Simulation summary

film of rhombohedral Ti2O3 (0001) on hexagonal Li3P (10-10)
functional: r²SCAN+rVV10
shortest distance across: 1.90 Å
interface dipole: 1.81 eV

tetragonal ZnCsP (space group I4/mmm)
functional: hybrid DFT (HSE06)
net magnetic moment: 0.00 μB/atom

Y3RhPd2 (space group P4/mmm)
functional: DFT (r2SCAN)
reflectance (450 nm): 35 %
reflectance (550 nm): 46 %
reflectance (633 nm): 56 %
reflectance (650 nm): 58 %

orthorhombic MnVF5·2H2O (space group Imma)
functional: r²SCAN+U
energy above hull: 0.0 meV/atom
density: 2.86 g/cm³

orthorhombic SnMnSb2O8 (space group Cmmm)
functional: DFT-PBEsol
remark: not the ground state
volume: 11.9 Å³/atom

CaAu2Si2 (space group I4/mmm)
functional: PBEsol + spin-orbit coupling
phonon energy below which half of the resistivity at 77 K lies: 7.5 meV

monoclinic Pd2La6C (space group P21/c)
functional: DFT (r2SCAN)
remark: metallic, and in good metals electrons carry most of the heat
bulk over shear modulus: 3.96
longitudinal sound speed: 2.80 km/s
transverse sound speed: 1.22 km/s
mean sound speed: 1.37 km/s
Debye temperature: 133 K
minimum lattice thermal conductivity: 0.31 W/(m K)

monoclinic C5H5BrN2 (space group P21/c)
functional: r²SCAN+rVV10
gap slope with pressure: -87.9 meV/GPa
theoretical gap slope with log volume: 1.03 eV
theoretical least direct gap slope with log volume: 0.70 eV
hydrostatic bulk modulus: 11.7 GPa

orthorhombic ZnPtCaSr (space group Amm2)
functional: DFT (r2SCAN)
elastic constant (C44): 24.7 GPa
elastic constant (C55): 19.7 GPa
elastic constant (C66): 21.2 GPa

tetragonal CuPt5Sc4 (space group P4/mmm)
functional: DFT (r2SCAN)
permittivity at 633 nm (ε1): -2.3
permittivity at 633 nm (ε2): 11

tetragonal CuPdZr2 (space group P4/mmm), +1% [110] uniaxial strain
functional: DFT-PBEsol
volume: 17.5 Å³/atom

trigonal Bi2SrO6 (space group P-31m)
functional: SevenNet-0 (machine-learned potential)
formation energy: -1.42 eV/atom